[r2SCAN+D4] trigonal AlSiO3 (P-31m): cell volume = 106.6 Å³, number of atoms in the cell = 10
[PET-MAD-S 1.6 (machine-learned potential)] monoclinic Ir3PtAl4 (P2/m): unit cell volume (8 atoms) = 112.4 Å³
[DFT-LDA] orthorhombic SnSi3CGe3 (Amm2): conventional cell volume = 287.7 Å³, number of atoms in the cell = 16, volume per atom = 17.98 Å³
[PET-OMAD-S (machine-learned potential)] monoclinic Ag3In3TeSe5 (Cm): conventional cell volume = 538.4 Å³, number of formula units Z = 2
[r2SCAN+rVV10] monoclinic CsZnBr3 (C2/m): conventional cell volume = 685.8 Å³, number of atoms in the cell = 20
[r2SCAN meta-GGA] Zr3PtNiAgAl3 (P-6): conventional cell volume = 156.8 Å³, number of formula units Z = 1, volume per atom = 17.43 Å³
[r2SCAN+rVV10] monoclinic TlCuScBr6 (C2): unit cell volume = 554.0 Å³, number of formula units Z = 2
[r2SCAN meta-GGA] cubic La12MgCo6 (Im-3): cell volume V (Z = 2) = 1074 Å³, volume per atom = 28.26 Å³
[r2SCAN meta-GGA] hexagonal Ta2MnFe3 (P63/mmc): cell volume V = 162.1 Å³, number of formula units Z = 2
[HSEsol] tetragonal K5Na3S4 (P-42m): unit cell volume (12 atoms) = 346.3 Å³
[r2SCAN meta-GGA] monoclinic ScMg2Si2 (P21/m): unit-cell volume = 1584 Å³, number of atoms in the cell = 80, volume per atom = 19.80 Å³
[HSE06 hybrid DFT] orthorhombic NiPdO2 (Pmmm): unit cell volume (Z = 1) = 44.20 Å³
[B3LYP] B2 TiCo (Pm-3m): unit-cell volume = 27.82 Å³, number of atoms in the cell = 2, volume per atom = 13.91 Å³
[PET-OMat-S (machine-learned potential)] Zr3TiZn2N2 (Pm): unit cell volume = 123.9 Å³, number of formula units Z = 1
[Stillinger-Weber (force field)] orthorhombic Zn5SSe2Te2 (Imm2): conventional cell volume = 491.0 Å³, number of formula units Z = 2, volume per atom = 24.55 Å³
[HISS] GaNbO4 (Pnc2): cell volume (12 atoms) = 125.1 Å³, volume per atom = 10.42 Å³